Computed values

At the r²SCAN+rVV10 level, Ca2ICl3 (space group Cm) shows a ΔHf of -2.6 eV/atom.
According to MS-B86bl, Sr2Au3AlGe4 (space group P-4m2) (+1.6% uniaxial strain along [001]) has a density of states N(E) averaged over approximately EF ± 0.2 eV of 0.294 states/eV per atom.
At the r²SCAN level, CdP4Si2Zn (space group I-4) shows a crystal density of 3.70 g/cm3, a formation energy ΔEcp relative to the most competing phases of 14 meV/atom and a crystal binding energy relative to isolated atoms of 3.51 eV/atom.
According to DD-r²SCANH, Br3Cl2In3Tl2 (space group Cm) has a calculated bandgap of 2.8 eV.
At the GGA-PBEsol level, titanium tin indium oxide (Ti5SnIn2O2) (space group I4/mmm) shows a ΔHf of -1.1 eV/atom.
At the r²SCAN level, C2PSiZr4 (space group P-6m2) shows an imaginary part of the dielectric constant due to interband transitions at 0.5 eV of 34, an imaginary part of the dielectric constant due to interband transitions at 0.75 eV of 27, an imaginary part of the dielectric constant due to interband transitions at 1 eV of 27, an imaginary part of the dielectric constant due to interband transitions at 1.25 eV of 24, an imaginary part of the dielectric constant due to interband transitions at 1.5 eV of 27 and an imaginary part of the dielectric constant due to interband transitions at 2 eV of 17.
At the r²SCAN+U level, rubidium sodium plutonium bromide (Rb2NaPuBr6) (space group P21/c) shows a ΔHf of -2.0 eV/atom.
According to r²SCAN, intermetallic Ba2Au3Sn (space group Imm2) has a reflectance at a wavelength of 450 nm of 48 %, a reflectance at a wavelength of 550 nm of 45 %, a reflectance at a wavelength of 633 nm of 47 % and a reflectance at a wavelength of 650 nm of 48 %.